First-principles data

compound  symmetry  case  method  remark  result
La2Pd5Zn3  Ibam  -  r²SCAN  -  spectral reflectance R(λ) at 450 nm 49 %; spectral reflectance R(λ) at 550 nm 50 %; spectral reflectance R(λ) at 633 nm 54 %; spectral reflectance R(λ) at 650 nm 55 %
SrRh3Ge2  P6/mmm  -  r²SCAN  -  real relative permittivity (n² − k²) at 633 nm -3.0; absorptive part ε2 of the complex permittivity for 633 nm light 19
BaPt2O4  I41/a  -  r²SCAN  -  maximum ρλ over the transport axes 34.6 ×10⁻¹⁶ Ω m²
K2NpPuS4  P2/m  -  r2SCAN+rVV10 shifted to the HSE06 gap  -  refractive index n (λ → ∞) 2.41; clamped-ion dielectric permittivity ε(∞) 5.82; index of refraction at 589 nm 2.42; long-wavelength Δn 0.450; birefringence Δn at 589 nm 0.543; lowest photon energy with direct absorption coefficient α_dir ≥ 1 μm⁻¹ 1.58 eV
TiPt2Zn  I4/mmm  -  r²SCAN  -  number of 3d electrons per titanium atom in filled states 2.9; normalized first moment of the occupied Ti 3d projected density of states about EF -2.94 eV; number of 5d electrons per platinum atom in filled states 9.0; normalized first moment of the occupied Pt 5d projected density of states about EF -4.37 eV; number of 3d electrons per zinc atom in filled states 10; normalized first moment of the occupied Zn 3d projected density of states about EF -7.94 eV
AgTe2  Pa-3  -  r2SCAN+rVV10  -  number of 4d electrons per silver atom in filled states 9.8; normalized first moment of the occupied Ag 4d projected density of states about EF -4.51 eV; number of 5s electrons per tellurium atom in filled states 1.9; normalized first moment of the occupied Te 5s projected density of states about EF -11.44 eV; number of 5p electrons per tellurium atom in filled states 4.3; normalized first moment of the occupied Te 5p projected density of states about EF -3.04 eV
TiWSi  Pnma  -  r²SCAN  -  single-crystal elastic constant C44 129 GPa; single-crystal elastic constant C55 113 GPa; single-crystal elastic constant C66 155 GPa
V2MoO8  Cmm2  -  r2SCAN+SOC  The undoped crystal's own electrons and holes change the coefficient by 10 μV/K or more up to 10¹⁸ per cm³ at 900 K, and the second set's often at heavier doping and lower temperature too. Those values hang on the gap, and on giving electrons and holes the same relaxation time. r2SCAN usually makes a gap too narrow. HSE06 gives these bands a gap of 2.12 eV  equilibrium electron-hole pair density of the undoped crystal at 600 K 4.6e+15 cm⁻³; equilibrium electron-hole pair density of the undoped crystal at 900 K 3.6e+17 cm⁻³
ScGaS2  P63/mmc  -  r²SCAN  -  distance between the nearest scandium and sulfur atoms 2.59 Å; distance between the nearest gallium and sulfur atoms 2.97 Å
cubic perovskite BaRuO3  -  -  r²SCAN  -  number of 5p electrons per barium atom in filled states 5.9; normalized first moment of the occupied Ba 5p projected density of states about EF -11.97 eV; number of 4d electrons per ruthenium atom in filled states 5.9; normalized first moment of the occupied Ru 4d projected density of states about EF -4.06 eV; number of 2p electrons per oxygen atom in filled states 5.0; normalized first moment of the occupied O 2p projected density of states about EF -4.18 eV
Rb2CeNdSe4  P2/m  -  r2SCAN+rVV10  -  number of 4p electrons per selenium atom in filled states 4.9; normalized first moment of the occupied Se 4p projected density of states about the VBM -2.63 eV
Na2NpTaN4  P2/m  -  r²SCAN  -  number of 2p electrons per nitrogen atom in filled states 4.0; normalized first moment of the occupied N 2p projected density of states about the VBM -3.30 eV
ThSi3N(0001)  P-3m1  -  r²SCAN  -  γ_surf 1.21 J/m2
Pt4GaBi5  C2/m  -  r²SCAN  -  absorption cross section per unit volume of a small sphere in water from 400 to 700 nm 15 μm²/μm³; absorption cross section per unit volume of a small sphere in water from 700 to 1350 nm 4.4 μm²/μm³
SrCaLaBiO6  Pc  -  mBJ  -  computed difference between the lowest direct gap and the fundamental band gap in mBJ 0.20 eV
BaCuBiAs  P4/nmm  -  r2SCAN+rVV10  -  plasma energy 5.50 eV; Fermi velocity vF (rms) 8.40 ×10⁵ m/s; resistivity–mean free path product (ρλ) 15.7 ×10⁻¹⁶ Ω m²; lowest free-carrier plasma energy 0.84 eV; maximum plasma frequency 6.71 eV; product of bulk resistivity and mean free path (ρ0λ) along the optimal axis 10.6 ×10⁻¹⁶ Ω m²
a-Sb15Se75Te10  -  -  r2SCAN+rVV10  a learned potential made the glass; its conductivities tend to be high  amorphous limit of thermal conductivity (Cahill–Pohl) at 300 K 0.24 W m-1 K-1; Cahill minimum lattice thermal conductivity κ_min at high temperature 0.24 W m-1 K-1; longitudinal sound velocity 2.08 km/s; shear wave velocity 1.11 km/s
Pd2Pt6Ga  P42/mnm  -  r²SCAN  -  mean imaginary part of the interband dielectric function from 800 to 2500 nm 59
Li2SiO3  Cmc21  p-type conduction  HSE06+SOC  -  Seebeck coefficient (1e+18 cm⁻³ doping, 300 K) 688 μV K⁻¹; Seebeck coefficient (1e+19 cm⁻³ doping, 300 K) 490 μV K⁻¹; Seebeck coefficient (1e+20 cm⁻³ doping, 300 K) 294 μV K⁻¹; Seebeck coefficient (1e+21 cm⁻³ doping, 300 K) 123 μV K⁻¹
MgNiPt2  I4/mmm  -  r2SCAN+SOC  -  spin part of the magnetisation 0.28 T
Fe3Se4  Fd-3m  at 5 GPa  r²SCAN  doubtful  lowest ω_opt(Γ) (< 0 if imaginary) 85.97 cm^-1
Rh3Cu5  R-3m  neutral Rh-on-Cu antisite defect (RhCu) (site 2 of 3), 32 atoms per supercell  HSE06  -  average DOS within approximately ±0.4 eV of the Fermi level 0.634 states/eV per atom
chalcopyrite CuAlTe2  -  Si atom occupying an Al lattice site (SiAl)  r2SCAN+rVV10 with HSE06 band edges  -  emission FWHM at 300 K for hole capture in charge state 0 0.24 eV
KSrP  Pnma  -  r2SCAN+rVV10  -  E_hull 27 meV atom⁻¹; cohesive energy of the solid 3.04 eV/atom; mass per unit volume 2.61 g/cc